Calculated properties

Formula	Space group	lab value	Theory	ΔE_f [eV per atom]
CaPdGa	Pbcm	-	r²SCAN	-0.7
BaSiO3	P-1	BaSiO3 (P212121): formation enthalpy -1623.6 kJ/mol (298 K)	r²SCAN	-3.2